First-principles data

When Hf₅C₄O (No. 166) is calculated with DFT (PBEsol), the volume of the conventional unit cell (hexagonal axes, Z = 3) is 365.0 Å³ and the volume per atom is 12.17 Å³.

We ran r2SCAN meta-GGA on BeZrN2 (P3m1) and found that its volume of the conventional unit cell (Z = 1) is 42.56 Å³ and its volume per atom is 10.64 Å³.

When Ba₂OsO₆ (No. 164) is calculated with MACE-MPA-0 (machine-learned potential), the volume of the conventional unit cell is 134.8 Å³ and the number of formula units Z is 1.

We ran r2SCAN meta-GGA on Ga₄BiSb₃ (No. 215) and found that its volume of the conventional unit cell (Z = 1) is 236.8 Å³.

We ran r2SCAN meta-GGA on ScAl₃O₃N₂ (No. 186) and found that its volume of the conventional unit cell (18 atoms) is 186.8 Å³.

When ordered Mg₀.₅Hg₀.₅Se₀.₅Te₀.₅ (No. 160) is calculated with LAK, the volume of the conventional unit cell (hexagonal axes, 24 atoms) is 783.9 Å³ and the volume per atom is 32.66 Å³.

We ran HSEsol on VGeSb (No. 107) and found that its volume of the conventional unit cell (Z = 2) is 97.34 Å³.

When Ni3PdS4 (P42/m) is calculated with DFT (PBE), the volume of the conventional unit cell (Z = 2) is 247.0 Å³ and the volume per atom is 15.44 Å³.

When Na₃Ga(PO₄)₂ (No. 2) is calculated with r2SCAN meta-GGA, the volume of the conventional unit cell is 678.7 Å³ and the number of atoms in the cell is 56.

We ran DFT (PBEsol) on Y₄ScCu₅ (No. 123) and found that its volume of the conventional unit cell is 193.3 Å³ and its number of atoms in the cell is 10.

We ran HISS on Ni2In (Fd-3m) and found that its volume of the conventional unit cell is 320.8 Å³ and its number of atoms in the cell is 24.

We ran r2SCAN meta-GGA on AlGa₃P₄ (No. 156) and found that its volume of the conventional unit cell is 162.7 Å³, its number of formula units Z is 1 and its volume per atom is 20.34 Å³.

We ran r2SCAN+U on Cs4FeRuO6 (C2) and found that its volume of the conventional unit cell (24 atoms) is 483.4 Å³.

When MoZn₃ (No. 194) is calculated with DFT (PBEsol), the volume of the conventional unit cell is 111.2 Å³ and the number of atoms in the cell is 8.

We ran DFT (PBE) on CrB-type NiB and found that its volume of the conventional unit cell is 65.17 Å³ and its number of formula units Z is 4.

When ReC2 (P63/mmc) is calculated with r2SCAN meta-GGA, the volume of the conventional unit cell (Z = 2) is 58.49 Å³.

When SiO₂ (No. 180) is calculated with AM05, the volume of the conventional unit cell (Z = 3) is 125.2 Å³.

We ran PET-OMat-S (machine-learned potential) on PbNi3S4 (Pmmm) and found that its volume of the conventional unit cell is 153.4 Å³, its number of formula units Z is 1 and its volume per atom is 19.18 Å³.

We ran r2SCAN meta-GGA on VCo₃Pt₁₂ (No. 123) and found that its volume of the conventional unit cell (Z = 1) is 233.0 Å³.

When TiHfSe₂Te₂ (No. 6) is calculated with optB88-vdW, the volume of the conventional unit cell is 162.9 Å³ and the number of formula units Z is 1.

We ran PET-OMAD-S+D3(BJ) (machine-learned potential) on HfSi3O8 (C2/m) and found that its volume of the conventional unit cell (24 atoms) is 210.8 Å³ and its volume per atom is 8.785 Å³.

We ran HSE06 hybrid DFT on MnCu₁₄Al (No. 123) and found that its volume of the conventional unit cell (Z = 1) is 198.4 Å³.

When LiAl₂NbO₆ (No. 146) is calculated with r2SCAN meta-GGA, the volume of the conventional unit cell (hexagonal axes) is 282.9 Å³ and the number of formula units Z is 3.

When Be2Zn3SeSTe3 (Pm) is calculated with DFT (PBE), the volume of the conventional unit cell is 475.8 Å³ and the number of atoms in the cell is 20.